r²SCAN run on Ga2ZnSr2 (No. 12) finished: reflectance at a wavelength of 450 nm = 49 %, reflectance at a wavelength of 550 nm = 48 %, reflectance at a wavelength of 633 nm = 51 %, reflectance at a wavelength of 650 nm = 51 %
r²SCAN run on W6V5Ta (No. 71) finished: reflectance at a wavelength of 450 nm = 55 %, reflectance at a wavelength of 550 nm = 56 %, reflectance at a wavelength of 633 nm = 57 %, reflectance at a wavelength of 650 nm = 57 %
r²SCAN run on Sc4IrCu3 (P4/mmm) finished: reflectance at a wavelength of 450 nm = 30 %, reflectance at a wavelength of 550 nm = 40 %, reflectance at a wavelength of 633 nm = 45 %, reflectance at a wavelength of 650 nm = 46 %
r²SCAN run on Co2YSiP (No. 107) finished: reflectance at a wavelength of 450 nm = 38 %, reflectance at a wavelength of 550 nm = 38 %, reflectance at a wavelength of 633 nm = 38 %, reflectance at a wavelength of 650 nm = 40 %
r²SCAN run on Pd8SiP2 (No. 12) finished: reflectance at a wavelength of 450 nm = 48 %, reflectance at a wavelength of 550 nm = 54 %, reflectance at a wavelength of 633 nm = 55 %, reflectance at a wavelength of 650 nm = 56 %
r²SCAN run on Sn3AgMg4Ba2 (No. 115) finished: reflectance at a wavelength of 450 nm = 51 %, reflectance at a wavelength of 550 nm = 43 %, reflectance at a wavelength of 633 nm = 43 %, reflectance at a wavelength of 650 nm = 44 %
r²SCAN run on Pt4PdBa2As3 (No. 115) finished: reflectance at a wavelength of 450 nm = 44 %, reflectance at a wavelength of 550 nm = 48 %, reflectance at a wavelength of 633 nm = 43 %, reflectance at a wavelength of 650 nm = 44 %
r²SCAN run on GaZnCu2Sc4 (No. 166) finished: reflectance at a wavelength of 450 nm = 42 %, reflectance at a wavelength of 550 nm = 43 %, reflectance at a wavelength of 633 nm = 44 %, reflectance at a wavelength of 650 nm = 44 %
r²SCAN run on NiMgCa2Sr (No. 123) finished: reflectance at a wavelength of 450 nm = 55 %, reflectance at a wavelength of 550 nm = 55 %, reflectance at a wavelength of 633 nm = 59 %, reflectance at a wavelength of 650 nm = 59 %
r²SCAN run on Sc2Co (I4/mcm) finished: reflectance at a wavelength of 450 nm = 50 %, reflectance at a wavelength of 550 nm = 53 %, reflectance at a wavelength of 633 nm = 55 %, reflectance at a wavelength of 650 nm = 55 %
r2SCAN+rVV10 run on AuLaSb (No. 156) finished: reflectance at a wavelength of 450 nm = 42 %, reflectance at a wavelength of 550 nm = 45 %, reflectance at a wavelength of 633 nm = 47 %, reflectance at a wavelength of 650 nm = 47 %
r²SCAN run on Ga3RhSc4 (No. 123) finished: reflectance at a wavelength of 450 nm = 53 %, reflectance at a wavelength of 550 nm = 54 %, reflectance at a wavelength of 633 nm = 57 %, reflectance at a wavelength of 650 nm = 57 %
r²SCAN run on AuNi3C (No. 221) finished: reflectance at a wavelength of 450 nm = 38 %, reflectance at a wavelength of 550 nm = 58 %, reflectance at a wavelength of 633 nm = 58 %, reflectance at a wavelength of 650 nm = 57 %
r²SCAN run on Fe3C (P6322) finished: reflectance at a wavelength of 450 nm = 53 %, reflectance at a wavelength of 550 nm = 53 %, reflectance at a wavelength of 633 nm = 54 %, reflectance at a wavelength of 650 nm = 53 %
r²SCAN run on Al11S16 (No. 115) finished: reflectance at a wavelength of 450 nm = 19 %, reflectance at a wavelength of 550 nm = 16 %, reflectance at a wavelength of 633 nm = 14 %, reflectance at a wavelength of 650 nm = 13 %
r²SCAN run on Sc2Pd9Ag (P4/mmm) finished: reflectance at a wavelength of 450 nm = 64 %, reflectance at a wavelength of 550 nm = 57 %, reflectance at a wavelength of 633 nm = 48 %, reflectance at a wavelength of 650 nm = 47 %
r²SCAN run on BiRuMg (No. 139) finished: reflectance at a wavelength of 450 nm = 45 %, reflectance at a wavelength of 550 nm = 49 %, reflectance at a wavelength of 633 nm = 50 %, reflectance at a wavelength of 650 nm = 49 %
r²SCAN run on Cu3SeS (Ama2) finished: reflectance at a wavelength of 450 nm = 18 %, reflectance at a wavelength of 550 nm = 16 %, reflectance at a wavelength of 633 nm = 9 %, reflectance at a wavelength of 650 nm = 8 %
r²SCAN run on Ca2Mg3Cu4 (C2/m) finished: reflectance at a wavelength of 450 nm = 63 %, reflectance at a wavelength of 550 nm = 77 %, reflectance at a wavelength of 633 nm = 79 %, reflectance at a wavelength of 650 nm = 79 %
r²SCAN run on Zn13Ag3 (No. 38) finished: reflectance at a wavelength of 450 nm = 83 %, reflectance at a wavelength of 550 nm = 87 %, reflectance at a wavelength of 633 nm = 88 %, reflectance at a wavelength of 650 nm = 88 %
r²SCAN run on Sc2Cu4As5 (I4/mmm) finished: reflectance at a wavelength of 450 nm = 46 %, reflectance at a wavelength of 550 nm = 47 %, reflectance at a wavelength of 633 nm = 55 %, reflectance at a wavelength of 650 nm = 56 %
r²SCAN run on AlW2B (No. 194) finished: reflectance at a wavelength of 450 nm = 41 %, reflectance at a wavelength of 550 nm = 43 %, reflectance at a wavelength of 633 nm = 46 %, reflectance at a wavelength of 650 nm = 46 %